r2SCAN+rVV10 gives TiAsSe₄ (C2/m) (remark: metallic, and in good metals electrons carry most of the heat) a bulk over shear modulus of 1.84, a longitudinal sound speed of 3.30 km/s, a transverse sound speed of 1.85 km/s, a mean sound speed of 2.06 km/s, a Debye temperature of 216 K and a minimum lattice thermal conductivity of 0.48 W/(m K).